Calculated properties

crystal & symmetry & system & method & remark & result \\
\hline
InGa2BP4 & R3m & +1% biaxial strain in the (0001) plane & GFN1-xTB (tight binding) & - & energy relative to the unstrained cell 1.916 meV/atom; mean in-plane stress, positive in tension 1.466 GPa \\
Mg$_{5}$TeSe$_{4}$ & Immm, #71 & - & GGA-PBEsol & - & hole mass (harmonic mean over directions) 0.423 m_e; shear modulus (Hill average) 40.93 GPa; Young's modulus (Hill average) 100.3 GPa; Poisson's ratio (Hill average) 0.225; longitudinal speed of sound in a polycrystal 5.123 km/s \\
La$_{6}$BiTe$_{5}$ & C2/m, #12 & - & r²SCAN+rVV10 & - & electrons per atom (filled shells, La 5d) 2.2; electrons per atom (filled shells, La 4f) 0.2; band centre from the Fermi level (filled shells, La 4f) -1.93 eV; electrons per atom (filled shells, Bi 6s) 1.5; band centre from the Fermi level (filled shells, Bi 6s) -11.00 eV; electrons per atom (filled shells, Bi 6p) 3.7 \\
Ta$_{2}$Sb$_{2}$S$_{7}$ & Imm2, #44 & oxygen at the sulfur position (O$_{S}$), defect at 4d (0, 0.11, 0.85), synthesis conditions under which it forms most readily & r²SCAN+rVV10 with HSE06 band edges & - & formation energy with Fermi level at valence band top (charge +2) 1.17 eV; formation energy with Fermi level at valence band top (charge +1) 0.84 eV; formation energy with Fermi level at valence band top (charge 0) 0.85 eV \\
Im-3m Nb(110) on F-43m GaSb(110) & - & - & r²SCAN+rVV10 & this method failed a lab check: work of separation & work of separation 2.39 J/m² \\
Sr$_{7}$Bi$_{3}$O$_{2}$(101) slab & I4/mmm, #139 & - & r²SCAN+rVV10 & - & surface energy 0.6 J/m2 \\
MoFe$_{4}$ & I4/m, #87 & - & r²SCAN & doubtful & magnetic moment 1.8 μB/atom \\
ZnInGa$_{5}$ & P4/mmm, #123 & - & r²SCAN & - & width of hyperbolic range 0.00 eV; mean interband ε2 from 800 to 2500 nm 83 \\
Ru2Si on Si(001), with segregated Ca & - & - & r²SCAN & - & interface energy -0.47 J/m² \\
L21 InCu$_2$Tb & - & - & r²SCAN & - & bulk modulus 96 GPa \\
Ca$_{3}$Ag$_{3}$Sn & C2/m, #12 & - & r²SCAN & - & electrons per atom (filled shells, Ag 4d) 9.9; band centre from the Fermi level (filled shells, Ag 4d) -4.99 eV; electrons per atom (filled shells, Sn 5s) 1.7; band centre from the Fermi level (filled shells, Sn 5s) -7.24 eV; electrons per atom (filled shells, Sn 5p) 3.8; band centre from the Fermi level (filled shells, Sn 5p) -2.05 eV \\
beta-Mn-type Pd$_{3}$Ag$_{2}$S(111) slab & - & outermost layer Pd$_{3}$S, subsurface Ag and, on the other side, outermost layer Ag, subsurface 3 Ag & r²SCAN & - & mean surface energy 0.94 J/m²; mean tensile surface stress averaged over directions 1.0 N/m \\
Tb(SO$_{4}$)F·H$_{2}$O & P2$_{1}$/c, #14 & - & r²SCAN shifted to the HSE06 gap & 4f levels left out & onset of direct absorption at 1 per μm 8.18 eV; calculated onset above band gap 0.12 eV; onset of direct absorption at 10 per μm 8.48 eV; direct absorption at 589 nm 0.00 per μm; efficiency of an ideal solar cell 0.5 μm thick by direct absorption 0.0 % \\
SrCa2Zn & P4/mmm & - & GGA-PBEsol & without LO-TO splitting & highest zone-center phonon 165 cm-1 \\
MgZn$_{7}$O$_{8}$ & Cm, #8 & biaxial ε$_{∥}$ = -1.6%, (100) plane & r²SCAN & - & hole mass (harmonic mean over directions) 0.711 m_e; energy relative to the unstrained cell 3.397 meV/atom; mean in-plane stress, positive in tension -2.827 GPa \\
ScIrPtZn & Pmmm, #47 & - & r²SCAN & - & nearest neighbours (Pt–Zn) 2.71 Å; nearest neighbours (Sc–Ir) 2.71 Å \\
Cs$_{3}$CaMg$_{2}$Br$_{9}$ & P-3m1, #164 & - & HSE & - & calculated band gap 4.7 eV \\
CaLaPd$_{5}$Sn$_{2}$ & P4/mmm, #123 & - & r²SCAN & - & reflectance (450 nm) 52 %; reflectance (550 nm) 57 %; reflectance (633 nm) 50 %; reflectance (650 nm) 49 % \\
Ti3W & Fm-3m & dilute Al solute & r²SCAN & it replaces W & heat of solution at saturation -0.37 eV; change of volume 4.3 Å³ per solute atom \\
Y$_{8}$CuTe$_{4}$Se$_{3}$ & R-3m, #166 & - & r²SCAN+rVV10 & - & electrons per atom (filled shells, Te 5p) 4.6; band centre from the Fermi level (filled shells, Te 5p) -4.17 eV; electrons per atom (filled shells, Se 4p) 4.6; band centre from the Fermi level (filled shells, Se 4p) -5.12 eV \\
Mg5ZnGa & P4/mmm & - & r²SCAN & - & states at the Fermi level 0.35 per eV per atom \\
Ba$_{2}$AgTe$_{4}$ & P-4m2, #115 & - & r²SCAN+rVV10 & - & plasma frequency 4.34 eV; rms Fermi velocity 7.76 ×10⁵ m/s; resistivity times mean free path 27.8 ×10⁻¹⁶ Ω m²; lowest plasma frequency 0.53 eV; highest plasma frequency 5.30 eV; resistivity times mean free path along best axis 19.1 ×10⁻¹⁶ Ω m² \\
gallium arsenide (GaAs) & - & gallium–vacancy defect pair (Ga$_{As}$–V$_{As}$) & HSE & Ga_As–v_As can rearrange into a lower defect; shallow levels aren't counted & highest stable charge 2 e \\
Hf$_{3}$Ge$_{2}$(110) [P4/mbm]/MgAs$_{4}$(101) [P4$_{1}$2$_{1}$2] interface & - & - & r²SCAN+rVV10 & - & shortest distance across 2.35 Å; interface dipole 0.17 eV \\